DFT results

Task: estimate the r2SCAN with HSE06 band edges result for the point defect La_i in lanthanum hafnate pyrochlore (remark: further charges may be stable).
Answer: zero phonon line (hole capture at charge +2) 4.62 eV, relaxation energy (hole capture at charge +2) 0.68 eV, mean phonon energy (hole capture at charge +2) 65 meV, lower bound on the Huang Rhys factor (hole capture at charge +2) 10.5, classical barrier to nonradiative capture (hole capture at charge +2) 5.74 eV and emission peak if radiative (hole capture at charge +2) 3.94 eV

Q: What does r2SCAN with HSE06 band edges give for substitutional Dy on the Ge site in chalcopyrite BeGeN2 (remark: further charges may be stable)?
A: The zero phonon line (electron capture at charge 0) is 3.33 eV, the relaxation energy (electron capture at charge 0) is 0.61 eV, the mean phonon energy (electron capture at charge 0) is 77 meV, the lower bound on the Huang Rhys factor (electron capture at charge 0) is 8.0, the classical barrier to nonradiative capture (electron capture at charge 0) is 3.01 eV and the emission peak if radiative (electron capture at charge 0) is 2.72 eV.

Task: estimate the r2SCAN with HSE06 band edges result for the point defect As_i in cubic boron arsenide.
Answer: zero phonon line (hole capture at charge -1) 0.96 eV and mean phonon energy (hole capture at charge -1) 52 meV

Task: estimate the r2SCAN with HSE06 band edges result for the point defect O_F in K2LiGaF6 (Fm-3m).
Answer: zero phonon line (hole capture at charge -1) 4.59 eV, relaxation energy (hole capture at charge -1) 1.72 eV, mean phonon energy (hole capture at charge -1) 54 meV, lower bound on the Huang Rhys factor (hole capture at charge -1) 31.8, classical barrier to nonradiative capture (hole capture at charge -1) 1.20 eV and emission peak if radiative (hole capture at charge -1) 2.88 eV

Task: estimate the r2SCAN with HSE06 band edges result for the point defect Mn_Sn in AgSnO(AsO4) (C2/c) (remark: further charges may be stable).
Answer: zero phonon line (hole capture at charge -1) 1.38 eV

Task: estimate the r2SCAN with HSE06 band edges result for the point defect Cr_i in monoclinic hafnia (P21/c).
Answer: zero phonon line (electron capture at charge +3) 3.53 eV, relaxation energy (electron capture at charge +3) 1.41 eV, mean phonon energy (electron capture at charge +3) 54 meV, lower bound on the Huang Rhys factor (electron capture at charge +3) 26.0, classical barrier to nonradiative capture (electron capture at charge +3) 0.80 eV and emission peak if radiative (electron capture at charge +3) 2.12 eV

Task: estimate the DD-RSH-CAM result for the point defect Ba_Mo in molybdenite (molybdenum disulphide) (P63/mmc) (remark: further charges may be stable).
Answer: zero phonon line (electron capture at charge 0) 1.18 eV, relaxation energy (electron capture at charge 0) 0.11 eV, mean phonon energy (electron capture at charge 0) 24 meV, lower bound on the Huang Rhys factor (electron capture at charge 0) 4.4, classical barrier to nonradiative capture (electron capture at charge 0) 2.67 eV and emission peak if radiative (electron capture at charge 0) 1.07 eV

Task: estimate the r2SCAN with HSE06 band edges result for Mg on Ga's site in GaAlO3 (Pna21) (site 4a at 0.18 0.84 0.19) (remark: further charges may be stable).
Answer: zero phonon line (electron capture at charge 0) 3.51 eV, relaxation energy (electron capture at charge 0) 1.37 eV, mean phonon energy (electron capture at charge 0) 68 meV, lower bound on the Huang Rhys factor (electron capture at charge 0) 20.1, classical barrier to nonradiative capture (electron capture at charge 0) 0.84 eV and emission peak if radiative (electron capture at charge 0) 2.14 eV

Task: estimate the r2SCAN+rVV10 with HSE06 band edges result for Mo on Nb's site in K3NbSe4 (Pnma).
Answer: zero phonon line (electron capture at charge +1) 1.36 eV, relaxation energy (electron capture at charge +1) 0.39 eV, mean phonon energy (electron capture at charge +1) 23 meV, lower bound on the Huang Rhys factor (electron capture at charge +1) 17.4, classical barrier to nonradiative capture (electron capture at charge +1) 0.59 eV and emission peak if radiative (electron capture at charge +1) 0.96 eV

Task: estimate the r2SCAN+rVV10 with HSE06 band edges result for the point defect Pm_Cd in CdAlSbTe (R3m) (remark: further charges may be stable).
Answer: zero phonon line (hole capture at charge -1) 1.60 eV, relaxation energy (hole capture at charge -1) 0.58 eV, emission peak if radiative (hole capture at charge -1) 1.01 eV and emission width at 300 K (hole capture at charge -1) 0.41 eV

Q: What does r2SCAN+rVV10 with HSE06 band edges give for the point defect V_Se in MgAl2Se4 (R-3m) (site 6c at 0 0 0.3) (remark: further charges may be stable)?
A: The zero phonon line (electron capture at charge +1) is 1.23 eV, the relaxation energy (electron capture at charge +1) is 0.91 eV, the mean phonon energy (electron capture at charge +1) is 27 meV, the lower bound on the Huang Rhys factor (electron capture at charge +1) is 33.7 and the classical barrier to nonradiative capture (electron capture at charge +1) is 0.03 eV.

Task: estimate the r2SCAN with HSE06 band edges result for the point defect Pb_Zr in monoclinic zirconium dioxide (P21/c) (remark: further charges may be stable).
Answer: zero phonon line (hole capture at charge -2) 2.91 eV, relaxation energy (hole capture at charge -2) 0.78 eV, mean phonon energy (hole capture at charge -2) 65 meV, lower bound on the Huang Rhys factor (hole capture at charge -2) 12.1, classical barrier to nonradiative capture (hole capture at charge -2) 1.44 eV and emission peak if radiative (hole capture at charge -2) 2.12 eV

Q: What does r2SCAN with HSE06 band edges give for the point defect Se_P in trilithium heptaphosphide (Li3P7) (P212121) (site 4a at 0.03 0.93 0.23)?
A: The zero phonon line (hole capture at charge 0) is 1.46 eV, the mean phonon energy (hole capture at charge 0) is 25 meV and the classical barrier to nonradiative capture (hole capture at charge 0) is 0.16 eV.

Task: estimate the r2SCAN+rVV10 with HSE06 band edges result for the point defect Br_S in MgPSeS2 (C2/m).
Answer: zero phonon line (electron capture at charge +1) 1.83 eV, relaxation energy (electron capture at charge +1) 1.07 eV, mean phonon energy (electron capture at charge +1) 27 meV, lower bound on the Huang Rhys factor (electron capture at charge +1) 40.5, classical barrier to nonradiative capture (electron capture at charge +1) 0.13 eV and emission peak if radiative (electron capture at charge +1) 0.75 eV

Q: What does r2SCAN with HSE06 band edges give for the point defect Si_i in BaSi7N10 (Pc) (remark: further charges may be stable)?
A: The zero phonon line (hole capture at charge +1) is 2.67 eV, the relaxation energy (hole capture at charge +1) is 1.05 eV, the emission peak if radiative (hole capture at charge +1) is 1.62 eV and the emission width at 300 K (hole capture at charge +1) is 0.65 eV.

Q: What does r2SCAN with HSE06 band edges give for the point defect V_Li in β-lithium orthotantalate (site 8f at 0.19 0.12 0.89)?
A: The zero phonon line (electron capture at charge 0) is 4.91 eV, the relaxation energy (electron capture at charge 0) is 1.64 eV, the mean phonon energy (electron capture at charge 0) is 58 meV, the lower bound on the Huang Rhys factor (electron capture at charge 0) is 28.4, the classical barrier to nonradiative capture (electron capture at charge 0) is 1.62 eV and the emission peak if radiative (electron capture at charge 0) is 3.27 eV.